According to r2SCAN+rVV10, orthorhombic SiP2 (Pbam) (at 600 K) has a κ-weighted median phonon group velocity for transport along the most conductive direction of 3.3 km/s and a median τ of heat-carrying phonons along the κ_max direction of 13 ps.

According to DFT (r2SCAN), PbSb2O6-type calcium metaantimonate (at 600 kelvin) has a κ-weighted median phonon group velocity for transport along the most conductive direction of 2.5 km/s and a median τ of heat-carrying phonons along the κ_max direction of 5.9 ps.

At the DFT (r2SCAN) level, Sr2BN2I (P21/m) (at 600 K) shows a κ-weighted median phonon group velocity for transport along the most conductive direction of 1.3 km/s.

At the r2SCAN+rVV10 level, CmHCl₂ (R3m, No. 160) (at 300 kelvin) shows a median vg of heat-carrying phonons along the direction of lowest κ of 1.2 km/s and a median phonon scattering time for heat-carrying modes in the direction of poorest heat conduction of 51 ps.

At the r2SCAN+rVV10 level, ordered Rb₀.₅K₀.₅CaSb (P4mm, No. 99) (at 300 kelvin) shows a median vg of heat-carrying phonons along the direction of lowest κ of 1.2 km/s and a median phonon scattering time for heat-carrying modes in the direction of poorest heat conduction of 12 ps.

At the DFT (r2SCAN) level, Ti₂S (Pnnm, No. 58) (at 300 kelvin) shows a κ-weighted median phonon group velocity for transport along the most conductive direction of 2.8 km/s and a median τ of heat-carrying phonons along the κ_max direction of 9.1 ps.

According to DFT (r2SCAN), Li3FeN2 (Ibam) (at 300 K) has a κ-weighted median phonon group velocity for transport along the most conductive direction of 5.3 km/s and a median τ of heat-carrying phonons along the κ_max direction of 2.5 ps.

According to r2SCAN+rVV10, Ba₂HfTe₂S₂ (I4/mmm, No. 139) (at 600 kelvin) has a median vg of heat-carrying phonons along the direction of lowest κ of 1.6 km/s and a median phonon scattering time for heat-carrying modes in the direction of poorest heat conduction of 11 ps.

At the DFT (r2SCAN) level, rhodium(IV) fluoride (Fdd2, No. 43) (at 300 kelvin) shows a κ-weighted median phonon group velocity for transport along the most conductive direction of 2.2 km/s and a median τ of heat-carrying phonons along the κ_max direction of 13 ps.

At the DFT (r2SCAN) level, sodium cuprate(III) (C2/m, No. 12) (at 300 kelvin) shows a median vg of heat-carrying phonons along the direction of lowest κ of 1.7 km/s and a median phonon scattering time for heat-carrying modes in the direction of poorest heat conduction of 7.2 ps.

According to DFT (r2SCAN), CaBiO2Cl (P21/m) (at 600 K) has a median vg of heat-carrying phonons along the direction of lowest κ of 1.4 km/s and a median phonon scattering time for heat-carrying modes in the direction of poorest heat conduction of 12 ps.

At the DFT (r2SCAN) level, Sc2(CN2)3 (R-3c) (at 600 K) shows a median phonon group velocity (heat-carrying modes) of 3.1 km/s.

According to r2SCAN+U, Ni(VO)₂(PO₄)₂·4H₂O (I4/m, No. 87) (at 300 kelvin) has a median phonon group velocity (heat-carrying modes) of 2.9 km/s.

At the r2SCAN+U level, AgFe(SeO4)2 (C2/m) (at 300 K) shows a κ-weighted median phonon group velocity for transport along the most conductive direction of 1.8 km/s.